First-principles data

formula & space group & system & theory & result \\
\hline
chalcopyrite BeSnAs2 & I-42d, no. 122 & 119Sn Mössbauer spectrum & r2SCAN & isomer shift against CaSnO3 or SnO2 (Sn) 1.80 mm/s; quadrupole splitting (Sn) -0.11 mm/s; field gradient Vzz (Sn) 1.33 ×10²¹ V/m²; field gradient's asymmetry (Sn) 0.00 \\
tetragonal Pt5AlSn & P4/mmm, no. 123 & 119Sn Mössbauer spectrum & r2SCAN & isomer shift against CaSnO3 or SnO2 (Sn) 1.38 mm/s; quadrupole splitting (Sn) 0.54 mm/s; field gradient Vzz (Sn) -6.51 ×10²¹ V/m²; field gradient's asymmetry (Sn) 0.00 \\
Sr2AuSn & P21/m & 119Sn Mössbauer spectrum & r2SCAN & isomer shift against CaSnO3 or SnO2 (Sn) 1.95 mm/s; quadrupole splitting (Sn) 0.85 mm/s; field gradient Vzz (Sn) -9.57 ×10²¹ V/m²; field gradient's asymmetry (Sn) 0.64 \\
monoclinic Sn(OH)Br & C2/m, no. 12 & 119Sn Mössbauer spectrum & r2SCAN+rVV10 & isomer shift against CaSnO3 or SnO2 (Sn) 3.77 mm/s; quadrupole splitting (Sn) 1.30 mm/s; field gradient Vzz (Sn) -15.6 ×10²¹ V/m²; field gradient's asymmetry (Sn) 0.22 \\
monoclinic CaSnS2 & P2_1/c, no. 14 & 119Sn Mössbauer spectrum & r2SCAN & isomer shift against CaSnO3 or SnO2 (Sn) 3.35 mm/s; quadrupole splitting (Sn) 0.94 mm/s; field gradient Vzz (Sn) -11.3 ×10²¹ V/m²; field gradient's asymmetry (Sn) 0.12 \\
monoclinic Ba2Ag2Sn & C2/c, no. 15 & 119Sn Mössbauer spectrum & r2SCAN & isomer shift against CaSnO3 or SnO2 (Sn) 1.87 mm/s; quadrupole splitting (Sn) -0.63 mm/s; field gradient Vzz (Sn) 7.65 ×10²¹ V/m²; field gradient's asymmetry (Sn) 0.03 \\
trigonal NiSnTeO6 & P-31c, no. 163 & 119Sn Mössbauer spectrum & r2SCAN & isomer shift against CaSnO3 or SnO2 (Sn) 0.16 mm/s; quadrupole splitting (Sn) -0.66 mm/s; field gradient Vzz (Sn) 8.01 ×10²¹ V/m²; field gradient's asymmetry (Sn) 0.00 \\
hexagonal Ti4AuSnN2 & P-6m2, no. 187 & 119Sn Mössbauer spectrum & r2SCAN & isomer shift against CaSnO3 or SnO2 (Sn) 1.96 mm/s; quadrupole splitting (Sn) 2.28 mm/s; field gradient Vzz (Sn) -27.5 ×10²¹ V/m²; field gradient's asymmetry (Sn) 0.00 \\
orthorhombic Y2Ni2Sn & Immm, no. 71 & 119Sn Mössbauer spectrum & r2SCAN & isomer shift against CaSnO3 or SnO2 (Sn) 1.55 mm/s; quadrupole splitting (Sn) -0.19 mm/s; field gradient Vzz (Sn) 2.19 ×10²¹ V/m²; field gradient's asymmetry (Sn) 0.61 \\
orthorhombic Ca2Ga5Sn & Cmcm, no. 63 & 119Sn Mössbauer spectrum & r2SCAN & isomer shift against CaSnO3 or SnO2 (Sn) 1.85 mm/s; quadrupole splitting (Sn) 0.98 mm/s; field gradient Vzz (Sn) -11.8 ×10²¹ V/m²; field gradient's asymmetry (Sn) 0.07 \\
cubic Sc3Sn & Pm-3m, no. 221 & 119Sn Mössbauer spectrum & r2SCAN & isomer shift against CaSnO3 or SnO2 (Sn) 1.57 mm/s; quadrupole splitting (Sn) 0.00 mm/s \\
hexagonal Sc5Sn3 & P6_3/mcm, no. 193 & 119Sn Mössbauer spectrum & r2SCAN & isomer shift against CaSnO3 or SnO2 (Sn) 1.78 mm/s; quadrupole splitting (Sn) -1.00 mm/s; field gradient Vzz (Sn) 12.0 ×10²¹ V/m²; field gradient's asymmetry (Sn) 0.21 \\
rhombohedral Ce2SnAt2 & R-3m, no. 166 & 119Sn Mössbauer spectrum & r2SCAN+rVV10 & isomer shift against CaSnO3 or SnO2 (Sn) 1.94 mm/s; quadrupole splitting (Sn) 0.02 mm/s; field gradient Vzz (Sn) -0.25 ×10²¹ V/m²; field gradient's asymmetry (Sn) 0.71 \\
orthorhombic SrSnSe3 & Pnma, no. 62 & 119Sn Mössbauer spectrum & r2SCAN+rVV10 & isomer shift against CaSnO3 or SnO2 (Sn) 1.52 mm/s; quadrupole splitting (Sn) 0.39 mm/s; field gradient Vzz (Sn) -4.37 ×10²¹ V/m²; field gradient's asymmetry (Sn) 0.64 \\
monoclinic MgSnSiO5 & C2/c, no. 15 & 119Sn Mössbauer spectrum & r2SCAN & isomer shift against CaSnO3 or SnO2 (Sn) -0.02 mm/s; quadrupole splitting (Sn) 0.98 mm/s; field gradient Vzz (Sn) -11.5 ×10²¹ V/m²; field gradient's asymmetry (Sn) 0.44 \\
orthorhombic BaSn2O3 & Cmcm, no. 63 & 119Sn Mössbauer spectrum & r2SCAN & isomer shift against CaSnO3 or SnO2 (Sn) 2.27 mm/s; quadrupole splitting (Sn) 2.20 mm/s; field gradient Vzz (Sn) -25.8 ×10²¹ V/m²; field gradient's asymmetry (Sn) 0.43 \\